compound; symmetry; theory; remark; result
CuVO3; Imma; r2SCAN+U; -; "unit-cell volume 324.8 Å³; number of formula units Z 4"
Ga3AlO6; Cm; DFT-HSE06; -; cell volume V (20 atoms) 203.8 Å³
NaCrO2; C2/m; SevenNet-l3i5 (machine-learned potential); -; "volume of the unit cell 85.99 Å³; number of atoms in the cell 8"
Li2PdGa; F-43m; DFT (LDA); -; volume of the conventional unit cell (16 atoms) 210.2 Å³
MnCr2TaO8; Cmmm; DFT-PBEsol; not the ground state; "volume of the unit cell 239.5 Å³; number of atoms in the cell 24; volume per atom 9.979 Å³"
Rh2Cu3Pt3; C222; DFT-r2SCAN; -; "conventional cell volume 218.1 Å³; number of atoms in the cell 16"
TiTaCu; P4/nmm; DFT-r2SCAN; -; "unit-cell volume (Z = 2) 92.82 Å³; volume per atom 15.47 Å³"
KMn3O6; C2/c; r2SCAN+U; -; "volume of the unit cell (80 atoms) 1134 Å³; volume per atom 14.18 Å³"
ZnTe; R3m; Stillinger-Weber (force field); -; unit-cell volume (hexagonal axes, Z = 15) 851.6 Å³
AgCo; P-6m2; DFT-r2SCAN; -; conventional cell volume (2 atoms) 28.77 Å³
CuAu-I GaAlAs2; -; DFT-PBE; -; "cell volume V (4 atoms) 95.39 Å³; volume per atom 23.85 Å³"
zinc-blende BP; F-43m; PET-OMat-S (machine-learned potential); -; "cell volume (Z = 4) 93.93 Å³; volume per atom 11.74 Å³"
Ca4BiTe2I; I4/mmm; DFT (LDA); -; cell volume V (Z = 2) 497.6 Å³
Ra2HfTiO6; Fm-3m; DFT-r2SCAN; -; "unit cell volume 563.6 Å³; number of formula units Z 4"
WMoGe4; P4/mmm; PET-OMAD-S (machine-learned potential); -; "volume of the conventional unit cell 89.12 Å³; number of formula units Z 1"
body-centered cubic Au; -; SevenNet-0 (machine-learned potential); -; "volume of the unit cell 36.54 Å³; number of atoms in the cell 2; volume per atom 18.27 Å³"
SnGa; P63mc; DFT-PBE; -; "volume of the conventional unit cell 119.6 Å³; number of formula units Z 2; volume per atom 29.90 Å³"
AgSnAs; P42/mmc; DFT-PBEsol; -; "cell volume 152.8 Å³; number of formula units Z 2"
Ti2TaSb; Ama2; DFT-r2SCAN; -; "unit cell volume 287.0 Å³; number of atoms in the cell 16; volume per atom 17.94 Å³"
NaYbSe2; R-3m; DFT-PBE; -; volume of the unit cell (hexagonal axes, 12 atoms) 302.3 Å³
KCd4P3; R-3m; PBEsol+D3(BJ); -; "unit-cell volume (hexagonal axes) 542.4 Å³; number of atoms in the cell 24"
CuHgInTe3; Cm; DFT-r2SCAN; -; "volume of the conventional unit cell (12 atoms) 383.6 Å³; volume per atom 31.97 Å³"
La4SnP; P4/mmm; DFT-r2SCAN; -; "unit-cell volume 198.3 Å³; number of formula units Z 1; volume per atom 33.06 Å³"
LaTiO3; Imma; MACE-MPA-0 (machine-learned potential); -; "unit cell volume 249.8 Å³; number of atoms in the cell 20; volume per atom 12.49 Å³"